Sn2TiO4 (space group #135), Ca_Sn, 1 in 8 by SevenNet-l3i5 (machine-learned potential) → energy of substitution -3.04 eV
Nb2CrMn5B2 (space group #127) by r2SCAN → Nb 4d projected DOS at the Fermi level (states/eV per Nb atom) 0.61, Cr 3d projected DOS at the Fermi level (states/eV per Cr atom) 0.65, Mn 3d projected DOS at the Fermi level (states/eV per Mn atom) 0.60, B 2p projected DOS at the Fermi level (states/eV per B atom) 0.14
ordered Ga0.8Al0.2Sb (space group #160), H_i by HSE06 → charge-state transition level (1-/1+) referenced to the VBM 0.44 eV, charge-state transition level (1-/1+) under the CBM 0.53 eV
NH4B3O5 (space group #15) by r²SCAN shifted to the HSE06 gap → refractive index n for 589 nm light polarised at 48° to the c axis 1.56, refractive index n_b at 589 nm 1.62, refractive index for 589 nm light polarised at an angle of 35° to the a-axis 1.63
ScFeP (space group #189) by r2SCAN (remark: metallic, and in good metals electrons carry most of the heat) → K/μ 1.33, longitudinal sound velocity 7.06 km/s, transverse speed of sound 4.32 km/s, average elastic wave velocity v_m 4.77 km/s, Debye characteristic temperature 587 K, minimum lattice thermal conductivity 1.5 W/(m·K)
Sr2PdAuIn4 (space group Amm2), (010) surface, 4.6 Å film by r2SCAN → mean nearest-neighbour (NN) spacing 2.865 Å, vertical distance between the film's topmost and bottommost nuclei 2.318 Å, shortest interatomic distance 2.761 Å
CsK2PdF5 (space group #127), free holes by r²SCAN with spin–orbit coupling (remark: The holes are so heavy that they may hop rather than move in bands, which the calculation assumes) → Seebeck coefficient (1e+18 cm⁻³ doping, 600 K) 876 uV/K, Seebeck coefficient (1e+19 cm⁻³ doping, 600 K) 677 uV/K, Seebeck coefficient (1e+20 cm⁻³ doping, 600 K) 479 uV/K, Seebeck coefficient (1e+21 cm⁻³ doping, 600 K) 280 uV/K
CsRbAg6TeS3 (space group Cm) by r2SCAN → calculated electronic band gap 2.08 eV
K3B6O10Br (space group #160), v_Br by DD-RSH-CAM → charge-state transition level (0/1+) referenced to the VBM 6.02 eV, charge-state transition level (0/1+) under the CBM 2.82 eV, charge-state transition level (1-/0) referenced to the VBM 7.70 eV, charge-state transition level (1-/0) under the CBM 1.14 eV
ordered CdTe0.25Se0.25S0.5 (space group #121), conduction electrons by r²SCAN with spin–orbit coupling → Seebeck coefficient (1e+18 cm⁻³ doping, 300 K) -227 uV/K, Seebeck coefficient (1e+19 cm⁻³ doping, 300 K) -80 uV/K, Seebeck coefficient (1e+20 cm⁻³ doping, 300 K) -23 uV/K
monoclinic gallium(III) sulfide (space group #9), at 600 K by r2SCAN → κ_lat (a axis) 4.4 W/(m·K), lattice thermal conductivity κ_l in the b direction 3.4 W/(m·K), c-axis phonon thermal conductivity k_ph 4.4 W/(m·K)
KBe2(BO3)F2 (space group R32), holes by HSE06 with spin–orbit coupling → Seebeck coefficient (1e+18 cm⁻³ doping, 300 K) 722 uV/K, Seebeck coefficient (1e+19 cm⁻³ doping, 300 K) 524 uV/K, Seebeck coefficient (1e+20 cm⁻³ doping, 300 K) 326 uV/K, Seebeck coefficient (1e+21 cm⁻³ doping, 300 K) 133 uV/K
Au2PdGa (space group #69) by r2SCAN → unscreened Drude plasma energy 5.47 eV, smallest eigenvalue of the unscreened plasma frequency tensor 4.87 eV, localized surface plasmon resonance quality factor −ε_1/ε_2 at 633 nm 0.61, α_s (opaque sample) 35 %, visible light transmittance of a 10 nm film 27 %, bandwidth of hyperbolic dispersion 0.00 eV
CuZn2Ge (space group #194) by HSE06 → calculated electronic band gap 0.00 eV
CuNbGe (space group #139) by PBEsol+SOC → average DOS within approximately ±0.2 eV of the Fermi level 0.259 states/eV per atom
Cs7TaO6 (space group #72) by r²SCAN+rVV10 → electric field gradient (EFG) V_zz at tantalum nuclei -8.86 ×10²¹ V/m², asymmetry parameter of the electric field gradient at Ta 0.98, absolute value of the nuclear quadrupole coupling constant of tantalum 679 MHz, position of the highest-frequency peak in the tantalum NQR spectrum 130 MHz
MgCdSe2 (space group P3m1), interstitial Cd by HSE06 (remark: further charges may be stable) → charge-state transition level (1+/2+) referenced to the VBM 1.73 eV, charge-state transition level (1+/2+) under the CBM 0.63 eV, charge-state transition level (0/1+) referenced to the VBM 1.96 eV, charge-state transition level (0/1+) under the CBM 0.40 eV
Ag2ScF5 (space group Pnma) by r2SCAN → hull distance 0.0 meV per atom, cohesive energy 4.49 eV per atom, ρ 5.68 g/cm³
PtFe2 (space group #225) by SCAN → magnetization M 2.36 μB per atom
LaMg2ZnP3 (space group #194) by r2SCAN → high-frequency relative permittivity 8.95, ε_0 − ε_∞ 9.16, optical index n 2.99, refractive index anisotropy (Δn) 0.283, sub-bandgap reflectance 0.249, α_e 27.6 Å³ per formula unit
BaGa4O7 (space group #176) by r²SCAN with spin–orbit coupling → spin-orbit-induced spin splitting in the valence band 0.00 meV, linear-in-k valence-band spin-splitting parameter 0.00 eV Å, energy separation of the spin-split conduction bands 0.00 meV, conduction band spin splitting parameter α_c 0.00 eV Å
Lu2Si2O7 (space group P43212), (101) surface, ending in O over O by r2SCAN → E_SS − E_V (filled surface states) 1.02 eV, unoccupied surface-state position below the conduction band edge 0.71 eV, direction-averaged surface stress (tensile positive) -0.2 N/m
CuInO (space group #143) by r2SCAN → ρ 7.82 g/cm³, energy above the convex hull of competing phases 60 meV per atom, cohesive energy 4.03 eV per atom, Fermi-level density of states 0.13 per eV per atom
HfTe4 (space group #124) by PET-OMAD-S (machine-learned potential) (remark: without LO-TO splitting) → ω_max(Γ) 175 1/cm